DFT results

crystal & space group & system & theory & remark & result \\
\hline
Fe2CoRh & P4/mmm & (102) surface & r2SCAN & - & work function 4.82 eV \\
LaAuSb$_2$ & P4/nmm & - & r2SCAN+SOC & The undoped crystal's own electrons and holes change the coefficient by 10 μV/K or more up to 10²¹ per cm³ at 300 K, up to 10²¹ at 600 K and up to 10²¹ at 900 K, and the second set's often at heavier doping and lower temperature too. Those values, of which some even have their sign reversed, hang on the overlap, and on giving electrons and holes the same relaxation time. r2SCAN can close a real gap. HSE06 gives these bands no gap & undoped conductivity over relaxation time (300 K) 370 ×10¹⁸ per Ω m s; undoped conductivity over relaxation time (600 K) 360 ×10¹⁸ per Ω m s; undoped conductivity over relaxation time (900 K) 350 ×10¹⁸ per Ω m s \\
Hf$_4$AlC$_2$Sb & P$\bar{6}$m2 & - & r2SCAN & - & interband ε2 (3 eV) 9.6; interband ε2 (5 eV) 9.7 \\
TiCo$_3$B$_2$ & P6/mmm & - & r2SCAN & - & interband ε2 (3 eV) 15; interband ε2 (5 eV) 6.7 \\
1T-chromium ditelluride & - & - & r2SCAN0 & - & spin moment of Cr 3.39 μB \\
Nb$_5$Fe & Cmmm & in the unit cell of V$_5$Fe & HSE06 & - & lowest optical phonon at the zone centre (negative if imaginary) 223.3 cm⁻¹ \\
CaVP$_2$O$_7$ & P$\bar{1}$ & - & r2SCAN+U & - & theoretical band gap 3.31 eV \\
B$_2$NP(100) & P$\bar{4}$m2 & 13.0 Å slab & LDA & doubtful: it includes the strain energy of another functional's geometry & surface energy 1.44 J/m2 \\